At the r2SCAN+SOC level, CdBr₂·2H₂O [C2/m] shows a VB spin splitting of 0.00 meV, a valence-band spin-splitting constant of 0.00 eV Å, a spin-splitting energy ΔE (CB) of 0.00 meV and a spin-splitting parameter α of the conduction band of 0.00 eV Å.
According to PET-MAD-S 1.6 (machine-learned potential), YHfZr₂N (yttrium hafnium zirconium nitride) [P4/mmm] has a lowest q = 0 optical phonon frequency ν_opt (minus sign if imaginary) of 124.1 cm^-1.
According to DFT-r2SCAN, MgSc2SnO6 [R3] has a hole eff. mass (ab plane) of 4.5 mₑ and a c-axis hole effective mass of 4.9 mₑ.
At the DFT-PBEsol level, rock-salt SrSe shows an a of 6.202 Å. In experiments on SrSe (Fm-3m), a = 6.24 Å (NaCl type).
At the r2SCAN+SOC level, monoclinic Cu₂GeS₃ [Cc] (remark: The undoped crystal's own electrons and holes change the coefficient by 10 μV/K or more up to 10¹⁹ per cm³ at 600 K and up to 10¹⁹ at 900 K, and the second set's often at heavier doping and lower temperature too. Those values, of which some even have their sign reversed, hang on the gap, and on giving electrons and holes the same relaxation time. r2SCAN usually makes a gap too narrow. HSE06 gives these bands a gap of 1.20 eV) shows an undoped conductivity σ divided by scattering time τ at 300 K of 0.00046 ×10¹⁸ per Ω m s, an undoped conductivity σ divided by scattering time τ at 600 K of 0.080 ×10¹⁸ per Ω m s and an undoped conductivity σ divided by scattering time τ at 900 K of 0.55 ×10¹⁸ per Ω m s.
At the DFT-HSE06 level, a substitutional In impurity at the Ti site in melt-quenched amorphous Sr₂₀Ti₂₀O₆₀ (remark: this method failed its lab check; a learned potential made the glass; the carrier often lies away from the defect) shows a standard deviation of the thermodynamic transition level ε(-1/-2) with respect to the VBM, over sites of 0.32 eV.
At the DFT-PBEsol level, InO (indium oxide) [I4/mmm] shows a volume per atom of 18.2 Å3/atom.
According to r2SCAN+rVV10, InZrSe3 [P-3m1] has a volume per atom of 27.0 Å3/atom.
According to DFT-PBEsol, BiScS₃ (bismuth scandium sulfide) [P2₁/m] has a theoretical Eg (direct) of 1.631 eV.
According to DFT-r2SCAN, CrPd5Sb [P4/mmm] has a DOS at the Fermi level of 0.53 per eV per atom.
According to DFT-r2SCAN, intermetallic TaVCo₂ [P4/mmm] has a bare conduction-electron plasma energy Ep of 3.58 eV, a first (lowest) plasmon energy of 17.20 eV, a total solar absorptance of an opaque surface of 46 %, a VLT (10 nm film) of 18 %, a hyperbolic bandwidth of 0.00 eV and an average interband ε₂ between 800 and 2500 nm of 26.
At the HSE06+SOC level, holes in Ag2SiO3 [P212121] shows a Seebeck coefficient at 300 K and a carrier concentration of 1e+18 cm⁻³ of 621 μV/K, a Seebeck coefficient at 300 K and a carrier concentration of 1e+19 cm⁻³ of 423 μV/K, a Seebeck coefficient at 300 K and a carrier concentration of 1e+20 cm⁻³ of 229 μV/K and a Seebeck coefficient at 300 K and a carrier concentration of 1e+21 cm⁻³ of 66 μV/K.